Simulation summary

DFT-r2SCAN predicts that NdRh₃B₂ (space group P6/mmm) has a shear modulus of 97 GPa and a Young's modulus of 254 GPa.

DFT-HSE06 predicts that Mn2NbSe6 (space group C2/m) has a calculated gap of one spin of 0.45 eV.

DFT-r2SCAN predicts that YPdZn (space group P-62m) has a plasma frequency of 3.75 eV, a rms Fermi velocity of 3.71 ×10⁵ m/s, a resistivity times mean free path of 14.7 ×10⁻¹⁶ Ω m², a lowest plasma frequency of 3.11 eV, a highest plasma frequency of 4.77 eV and a resistivity times mean free path along best axis of 9.02 ×10⁻¹⁶ Ω m².

DFT-r2SCAN predicts that TlCu6S4 (space group I4/mmm) has a reflectance (450 nm) of 26 %, a reflectance (550 nm) of 28 %, a reflectance (633 nm) of 30 % and a reflectance (650 nm) of 30 %.

DFT-r2SCAN predicts that MgInRhO₄ (space group P4₁22) (at 600 K) has a median free path (heat carriers) of 67 nm, a median speed (heat carriers) of 3.3 km/s and a median lifetime (heat carriers) of 21 ps.

DFT-r2SCAN gives Y₃In₃Al₂ (space group Cmcm) a volume of 24.5 Å³ per atom.

r²SCAN+U predicts that MnGeO₄ (space group Cmmm) (at 300 K) has a cubic forces at classical thermal displacements percent of harmonic of 12, a four phonon percent of heat carrying phonons scattering of 4 and a tunnelling percent of conductivity of 1.

DFT-r2SCAN predicts that Sr₃Pt₂Ga₉ (space group Immm) has a volume of 20.4 Å³ per atom.

r²SCAN+rVV10 predicts that C₂H₅Cl (space group P2₁/c) has an energy above hull of 45 meV/atom, a cohesive energy of 3.83 eV/atom and a density of 1.34 g/cm³.

DFT-r2SCAN predicts that Cu₂NiSi (space group Cmce) has a volume of 11.3 Å³ per atom.

DFT-HSE06 gives interstitial Te (Teᵢ) in ordered ZnTe₀.₂₅Se₀.₇₅ (space group P-43m) a zero phonon line (electron capture at charge +1) of 1.66 eV, a relaxation energy (electron capture at charge +1) of 0.28 eV, a mean phonon energy (electron capture at charge +1) of 21 meV, a lower bound on the Huang Rhys factor (electron capture at charge +1) of 12.9, a classical barrier to nonradiative capture (electron capture at charge +1) of 1.75 eV and an emission peak if radiative (electron capture at charge +1) of 1.39 eV.

r²SCAN+rVV10 gives TlIBr₅ (space group P-1) an energy of formation of -0.28 eV per atom.

DFT-PBEsol gives Ti3OsIr (space group C2/m) an energy of formation of -0.69 eV per atom.

PET-OMAD-S (machine-learned potential) gives ordered AlP₀.₂₅As₀.₅Sb₀.₂₅ (space group P-4m2) an energy of formation of -0.36 eV per atom.

DFT-r2SCAN predicts that the (112) surface of ZnGeN2 (space group P-4m2) has a surface energy of 1.83 J/m².

HSEsol predicts that NiRhAl₂ (space group I-4m2) (remark: without LO-TO splitting) has a top optical phonon of 371 cm⁻¹.